Calculated properties

We ran r2SCAN on Zr2Cd (I4/mmm) (remark: metallic, and in good metals electrons carry most of the heat) and found that its electronic thermal conductivity from the Wiedemann–Franz law at 300 K is 19 W/(m K), its Pugh's ductility index (B/G) is 2.56, its longitudinal sound velocity is 4.21 km s⁻¹, its transverse sound velocity is 2.13 km s⁻¹, its mean sound velocity v_m is 2.39 km s⁻¹, its Debye characteristic temperature is 253 K and its theoretical minimum κ_L is 0.60 W/(m K).

When electrons in CdC6O4Cl2·3H2O (C2/c) is calculated with HSE06 + SOC, the maximum power factor divided by relaxation time at 300 K is 5.6 ×10¹⁰ W/(m K² s) and the maximum power factor divided by relaxation time at 900 K is 4.3 ×10¹⁰ W/(m K² s).

When hexagonal ScMn₆Si₆ (P6/mmm) is calculated with r2SCAN, the largest magnetic moment from the spin density integrated over an atomic sphere is 2.20 μB and the altermagnetic stabilisation energy, min E_other − min E_AM is -197 meV per magnetic atom.

When tetragonal Ba₁₀MnRu₄O₂₀ (I4/mmm) is calculated with r2SCAN+U, the F_vib(50 K) is 48 meV atom⁻¹, the F_vib(100 K) is 45 meV atom⁻¹, the F_vib(200 K) is 32 meV atom⁻¹, the F_vib(298 K) is 10 meV atom⁻¹, the F_vib(600 K) is -97 meV atom⁻¹ and the F_vib(1000 K) is -298 meV atom⁻¹.

We ran r2SCAN on La2RuRh3Ge4 (P-4m2) and found that its lanthanum 5d occupation number per atom is 2.1, its lanthanum 5d band centre (filled states only, Fermi level at zero) is -2.78 eV, its lanthanum 4f occupation number per atom is 0.2, its lanthanum 4f band centre (filled states only, Fermi level at zero) is -2.09 eV, its ruthenium 4d occupation number per atom is 7.4 and its ruthenium 4d band centre (filled states only, Fermi level at zero) is -2.41 eV.

We ran r2SCAN+rVV10 on a-Ge₄₄Se₃₆S₂₀ (remark: a learned potential made the glass) and found that its material density is 4.150 g/cm^3, its E-modulus is 25.344 GPa, its mean coordination number (MCN) is 2.867, its mean nearest-neighbour bond distance is 2.403 angstrom and its ΔE_form is -0.172 eV atom⁻¹.

We ran r2SCAN on hexagonal SmMgIn (P6̄2m) and found that its λ at the reflectance dip is 440 nm and its reflectivity at the dip is 50 %.

We ran r2SCAN+rVV10 on K3SnTe3 (P21/c) and found that its electric field gradient (EFG) V_zz at tin nuclei is -4.93 ×10²¹ V/m² and its electric field gradient asymmetry η at the tin nucleus is 0.18.

We ran r2SCAN+rVV10 on B1 NdS(100)/orthorhombic SiS₂(010) (remark: this method failed a lab check: work of separation) and found that its work of interfacial separation is 0.550 J/m^2.

We ran HSE06 on rhombohedral KLiHg₂Cl₆ (R3̄) and found that its theoretical smallest valence-to-conduction band separation at the same k-point is 3.89 eV, its theoretical E_gap with SO coupling is 3.84 eV and its theoretical minimum direct band gap with spin-orbit coupling is 3.86 eV.

When the point defect Al_Te in tetragonal AuAlTe₂ (P4₂/m) (growth conditions giving the lowest defect formation energy) is calculated with r2SCAN+rVV10 with HSE06 band edges (remark: further charges may be stable; From another starting structure this defect rearranged the whole cell, so a lower form exists, its energies are upper limits, and its levels may be wrong), the defect formation energy of the +1 charge state for E_F at the valence band edge is 0.91 eV, the defect formation energy of the 0 charge state for E_F at the valence band edge is 2.24 eV, the defect formation energy of the -1 charge state for E_F at the valence band edge is 3.22 eV, the defect formation energy of the -2 charge state for E_F at the valence band edge is 5.34 eV and the defect formation energy of the -3 charge state for E_F at the valence band edge is 7.52 eV.

When monoclinic Bi₄FeAl₇O₁₈ (P2) is calculated with r2SCAN+U, the rigidity modulus is 73.8 GPa, the E-modulus is 183 GPa, the Poisson's ratio is 0.24, the D_calc is 6.22 g/cm^3, the bulk modulus (K) is 116 GPa and the A_U is 0.32.

We ran HSE06 on orthorhombic MgVO₃ (Pnma) and found that its largest magnitude of the magnetisation integrated over one V-centred atomic sphere is 0.78 μB.

When the (001) orthorhombic Cs₃AsSe₄ surface (Pnma) (terminated by Cs over Se, 2 Se, As and 2 Cs) is calculated with r2SCAN+rVV10, the shift of the outer Cs atoms toward the vacuum, relative to the slab midplane is 0.15 angstrom.

When tetragonal Ba₂Au₅Si₂ (P4/mmm) is calculated with r2SCAN, the width of the photon-energy range with hyperbolic dispersion is 0.00 eV and the average interband ε₂ between 800 and 2500 nm is 20.

When monoclinic LaBSe₃ (P2₁/c) is calculated with r2SCAN shifted to the HSE06 gap, the refractive index at 589 nm at 42° to the c axis is 2.79, the index of refraction along b at a wavelength of 589 nm is 3.20 and the principal refractive index at 589 nm (16° from a) is 3.62.